{"formula": "NbV2CrN4", "sg": "C2/m, monoclinic", "xc": "PBEsol+SOC", "remark": "another spin order may be lower", "magnetic moment [μB/formula unit]": 2.60}